1. I4/mmm Ba2SnO4(001) on Fd-3m Si(110), fit 2: r2SCAN+rVV10 with HSE06 band edges valence band step from the substrate to the film -3.55 eV, conduction band step from the substrate to the film -0.241 eV
2. Sr2Ca4La (P3m1, trigonal): r2SCAN 11 component of the elastic stiffness tensor in Voigt notation 31.0 GPa, 12 component of the elastic stiffness tensor in Voigt notation 15.4 GPa, 13 component of the elastic stiffness tensor in Voigt notation 5.0 GPa, 33 component of the elastic stiffness tensor in Voigt notation 37.7 GPa, 44 component of the elastic stiffness tensor in Voigt notation 8.8 GPa, 14 component of the elastic stiffness tensor in Voigt notation -3.1 GPa
3. Sc4Ir7Si6 (Im-3m): r2SCAN DOS(EF) 0.37 per eV per atom
4. FrNpTe2 (P63/mmc, hexagonal): r2SCAN+rVV10 energy above the convex hull 0.0 meV atom⁻¹, D_calc 7.09 g/cm^3, spin-orbit-corrected formation energy per atom -1.348 eV/atom
5. SrMoS4 (I41/amd, tetragonal), ε_biax = +4.5% in the (001) plane: HSE06 calculated min. direct gap 2.099 eV, mh* (harmonic average over directions) 1.918 m_e, strain energy 10.88 meV atom⁻¹, direction-averaged in-plane stress σip (positive for tension) 1.213 GPa
6. Ba5Sn2P6 (Pbam, orthorhombic): r2SCAN+rVV10 n-type DOS effective mass 0.27 m_e, conduction-band effective DOS at 300 K 3.5e+18 per cm³, CB1–CB2 separation 0.27 eV, valence-band hole effective mass 0.69 m_e, mdh* 2.1 m_e, Nv at 300 K 7.6e+19 per cm³
7. Eu2H3Cl (P-3m1, trigonal): r2SCAN effective mass of electrons 0.63 m_e
8. Pd6Al2Ge (P42/mnm, tetragonal): r2SCAN heat of formation -0.64 eV/atom
9. HfWC (P31m), neutral C vacancy (site 2 of 2), 27-atom cell: r2SCAN+SOC average DOS within approximately ±0.4 eV of the Fermi level 0.487 states/eV per atom
10. LaFe2Ge2 (I4/mmm, tetragonal): r2SCAN DOS(EF) 0.55 per eV per atom
11. Mn3Zn (P4/mmm): r2SCAN rigidity modulus 55 GPa, Young's modulus (Y) 137 GPa
12. BaMgAsBr (P4/nmm), -2% biaxial strain in the (110) plane: PBEsol (remark: doubtful) orientationally averaged electronic relative permittivity εr,∞ 7.396, isotropically averaged refractive index n(λ → ∞) 2.720